Computed values

Task: estimate the r2SCAN+rVV10 result for Na2CuSbCl6 (space group R3).
Answer: net moment per formula unit 0.00 μB